Calculated properties

orthorhombic Be<sub>4</sub>MgO<sub>5</sub> (space group Cmc2<sub>1</sub>, orthorhombic) | DFT-r2SCAN | net moment 0.00 μB/formula unit
Be2NiSiSe4 (space group I-4) | DFT-r2SCAN | total spin moment 0.00 μB per formula unit
orthorhombic AgLa<sub>2</sub>O<sub>6</sub>Ru (space group Pnnm, orthorhombic) | DFT-r2SCAN | net moment 0.00 μB per formula unit
tetragonal CoIr<sub>2</sub>Ni (space group P4/mmm, tetragonal) | PBEsol+SOC (remark: another spin order may be lower) | magnetic moment 1.71 μB per formula unit
tetragonal Be<sub>2</sub>CuGaS<sub>4</sub> (space group I-4, tetragonal) | DFT-HSE06 | total spin moment 0.00 μB/formula unit
orthorhombic O<sub>3</sub>SeZn (space group Pnma, orthorhombic) | DFT-HSE06 | net magnetic moment per formula unit 0.00 μB
tetragonal In<sub>2</sub>MnS<sub>4</sub>Sn (space group I-42m, tetragonal) | r2SCAN+rVV10 | magnetic moment 0.00 μB per formula unit
orthorhombic Cl<sub>5</sub>Cu<sub>2</sub>Rb<sub>2</sub> (space group Ima2, orthorhombic) | DFT-HSE06 (remark: the magnetic order is undecided) | magnetic moment 0.37 μB/formula unit
CaNiSn3 (space group I4mm) | DFT-r2SCAN | total magnetic moment per formula unit 0.00 μB
LiAlBr4 (space group P21/m) | DFT-r2SCAN | total spin moment 0.00 μB per formula unit
monoclinic Ba(BrO<sub>3</sub>)<sub>2</sub>·H<sub>2</sub>O (space group C2/c, monoclinic) | DFT-r2SCAN | net moment 0.00 μB/formula unit
perovskite F<sub>3</sub>MnRb | PBEsol+U (remark: not the ground state) | magnetic moment 5.0 μB per formula unit